Crystal  Symmetry  System  Theory  Result
K2PaNpTe4  P2/m  -  r2SCAN+rVV10  cohesive energy 4.24 eV/atom; states at Fermi level 0.27 per eV per atom; unenhanced Sommerfeld coefficient 5.04 mJ/(mol K²); density 6.09 g/cm³; formation energy with spin-orbit coupling -1.252 eV/atom
KNa2HgF6  R3, rhombohedral  -  DFT (r2SCAN)  energy above hull 65 meV/atom; cohesive energy 3.15 eV/atom; states at Fermi level 1.00 per eV per atom; unenhanced Sommerfeld coefficient 23.5 mJ/(mol K²); density 4.22 g/cm³; formation energy with spin-orbit coupling -2.282 eV/atom
CoPt3  P4/mmm  -  PBEsol+DMFT  electronic heat capacity coefficient γ 52.96 mJ/(mol K²)
SrTiH4  R-3m  -  PBEsol+DMFT  electronic heat capacity coefficient γ 8.616 mJ/(mol K²)
Sc3VCo4  P4/mmm  -  PBEsol+DMFT  electronic heat capacity coefficient γ 22.112 mJ/(mol K²)
ZrMo3S5Te3  P3m1  -  PBEsol+DMFT  electronic heat capacity coefficient γ 15.90 mJ/(mol K²)
CaYCu4Si4  P4/mmm, tetragonal  -  first-order quasi-harmonic phonons in HSE06 (with r2SCAN's k-mesh correction)  mean linear thermal expansion at 300 K by HSE06 12.9 10⁻⁶/K; mean linear thermal expansion from 300 to 1000 K by HSE06 13.8 10⁻⁶/K; mean Grüneisen parameter at 300 K by HSE06 1.68; thermal pressure coefficient at 300 K by HSE06 3.95 MPa/K; Reuss bulk modulus at 300 K by HSE06 99.4 GPa; heat capacity at constant pressure at 300 K by HSE06 232 J/(mol K)
VW2GeSi5(0 1 0) slab  Fmm2, orthorhombic  6.8 Å thick layer  PBEsol+DMFT  electronic heat capacity coefficient γ 15.894 mJ/(mol K²)
ScRhGa3  Pm-3m, cubic  -  DFT (r2SCAN)  energy above hull 18 meV/atom; cohesive energy 4.33 eV/atom; states at Fermi level 0.40 per eV per atom; unenhanced Sommerfeld coefficient 4.75 mJ/(mol K²); density 7.39 g/cm³
V3Al2N  P4132, cubic  -  DFT (r2SCAN)  cohesive energy 5.04 eV/atom; states at Fermi level 0.39 per eV per atom; unenhanced Sommerfeld coefficient 5.58 mJ/(mol K²); density 5.13 g/cm³
InGa2Te3  C2/m, monoclinic  -  r2SCAN+rVV10, harmonic, at constant volume  harmonic heat capacity at 298 K by r2SCAN 144.0 J/(mol K)
CoNiAl6  R3m  -  PBEsol+DMFT  electronic heat capacity coefficient γ 21.072 mJ/(mol K²)